Simulation summary

Ba2Ta4Se3S5 in Pm, #6 | r2SCAN+rVV10, quasi-harmonic to first order | mean linear thermal expansion at 300 K by r2SCAN: 7.3 10⁻⁶/K | mean linear thermal expansion from 300 to 1000 K by r2SCAN: 7.8 10⁻⁶/K | mean Grüneisen parameter at 300 K by r2SCAN: 1.04 | thermal pressure coefficient at 300 K by r2SCAN: 1.71 MPa/K